{"compound": "tetragonal ZnAl₂Se₄ (100)/tetragonal ZnGeP₂ (100) interface", "method": "r2SCAN+rVV10 with HSE06 band edges", "valence offset (film less substrate) [eV]": -0.88, "conduction offset (film less substrate) [eV]": 0.49}
{"compound": "WSrF₆", "space_group": "P-1", "method": "r2SCAN+U", "formation energy [eV per atom]": -3.3}